monoclinic Li2NiAlO4 in P2/m / r2SCAN+U / mass per unit volume 4.14 g/cm^3